DFT results

tetragonal lanthanum copper oxyselenide (LaCuOSe) (P4/nmm, tetragonal), F-on-Se substitution (F_Se)
functional: r2SCAN with HSE06 band edges
full width at half maximum of the emission band at 300 K for hole capture at charge 0: 0.46 eV

Mg2(BO3)F (Pnma), F vacancy
functional: r2SCAN with HSE06 band edges
remark: further charges may be stable
full width at half maximum of the emission band at 300 K for hole capture at charge 0: 0.88 eV

X2 phase yttrium oxyorthosilicate, N-on-O substitution (N_O), site 8f at 0.09 0.5 0.14
functional: r2SCAN with HSE06 band edges
emission FWHM at 300 K for electron capture in charge state 0: 0.75 eV

tetragonal LiCuO (I4/mmm, tetragonal), Cl-on-O substitution (Cl_O)
functional: r2SCAN with HSE06 band edges
full width at half maximum of the emission band at 300 K for hole capture at charge 0: 0.28 eV

cubic scandium sesquioxide, Sc self-interstitial (Sc_i)
functional: r2SCAN with HSE06 band edges
full width at half maximum of the emission band at 300 K for hole capture at charge +2: 0.62 eV

monoclinic In2Ti2O7 (C2/m, monoclinic), Cl-on-O substitution (Cl_O), site 8j at 0.23 0.17 0.21
functional: r2SCAN with HSE06 band edges
remark: further charges may be stable
full width at half maximum of the emission band at 300 K for hole capture at charge 0: 0.65 eV

monoclinic Ge(SeO3)2 (P2_1/c, monoclinic), Ga-on-Ge substitution (Ga_Ge)
functional: r2SCAN with HSE06 band edges
emission FWHM at 300 K for electron capture in charge state 0: 0.66 eV

rhombohedral RbTmO2 (R-3m, rhombohedral), Mg-on-Tm substitution (Mg_Tm)
functional: r2SCAN with HSE06 band edges
emission FWHM at 300 K for electron capture in charge state 0: 0.66 eV